First-principles data

## CaAgIn<sub>2</sub> in R3m
DFT-r2SCAN results
cell volume (hexagonal axes, 12 atoms): 316.6 Å³
volume per atom: 26.39 Å³